Calculated properties

SnTeSe4 [C2/m] was studied in hybrid DFT (HSE06), where its computed Eg equals 0.48 eV.

Within DFT (r2SCAN), GaCrVSc [No. 216] is found to have a computed Eg of 0.00 eV.